First-principles data

| formula | space group | theory | bulk modulus K [GPa] |
|---|---|---|---|
| orthorhombic Cr3 Rh5 | Amm2, No. 38 | r2SCAN meta-GGA | 208 |